First-principles data

KAgF2 (R-3m) by GGA-PBEsol => unit cell volume (hexagonal axes, Z = 3) 255.0 Å³
Ba2MgP2 (Cmc21) by HSE06 => unit cell volume 608.5 Å³, number of atoms in the cell 20
Au2AsPSe8 (P1, No. 1) by vdW-DF-cx => unit cell volume (12 atoms) 341.8 Å³
lutetium(III) telluride (Fddd, No. 70) by r²SCAN => unit cell volume (80 atoms) 2664 Å³
PdNi5Te3Se5 (Cm, No. 8) by r²SCAN => unit cell volume 547.6 Å³, number of atoms in the cell 28
Mo2AlRh (P4/mmm, No. 123) by r²SCAN => unit cell volume 58.92 Å³, number of formula units Z 1
HfMoC (P31m, No. 157) by PET-OMat-S (machine-learned potential) => unit cell volume 127.1 Å³, number of formula units Z 3
KSr2SbI2 (P-3m1, No. 164) by r²SCAN => unit cell volume (Z = 2) 498.0 Å³
sodium nitrite (Amm2, No. 38) by HSE06 => unit cell volume 107.0 Å³, number of formula units Z 2
RbKZnTe (F-43m, No. 216) by MS-B86bl => unit cell volume 654.8 Å³, number of atoms in the cell 16, volume per atom 40.92 Å³
RbCl3 (I4/mcm, No. 140) by r²SCAN => unit cell volume (Z = 4) 505.0 Å³
RuSi2 (Fm-3m, No. 225) by CHGNet 0.3.0 (machine-learned potential) => unit cell volume (Z = 4) 189.0 Å³
CrB-type PrNi by PET-OMat (a learned potential that was trained on PBE), at its own relaxed structure and not DFT's => unit cell volume 178.2 Å³, number of atoms in the cell 8
ordered Cd0.2Zn0.8Se (I-4m2, No. 119) by GGA-PBE => unit cell volume 509.1 Å³, number of atoms in the cell 20
In3Ga2Sb4As (R3m) by LDA => unit cell volume (hexagonal axes) 916.0 Å³, number of formula units Z 3
La2GaN3 (C2/c) by r²SCAN => unit cell volume 747.8 Å³, number of atoms in the cell 48
NaDyCl4 (P-1, No. 2) by r²SCAN+rVV10 => unit cell volume 291.1 Å³, number of formula units Z 2
Na2NCl (P-6m2, No. 187) by GGA-PBEsol => unit cell volume (Z = 2) 149.9 Å³
TiNb2CN2 (P3m1) by PET-OMAD-S (machine-learned potential) => unit cell volume (Z = 1) 61.91 Å³
Li32Ta31WO64 (Cm) by r²SCAN => unit cell volume (256 atoms) 2429 Å³
PaNiOs (Imma, No. 74) by r²SCAN => unit cell volume (12 atoms) 195.1 Å³
CoTe5 (P2/m, No. 10) by BEEF-vdW (remark: doubtful) => unit cell volume (Z = 1) 183.4 Å³
Na2SrSnBr6 (R3) by r²SCAN => unit cell volume (hexagonal axes, Z = 3) 997.0 Å³
gallium arsenide by SevenNet-0 (machine-learned potential) => unit cell volume (Z = 4) 190.2 Å³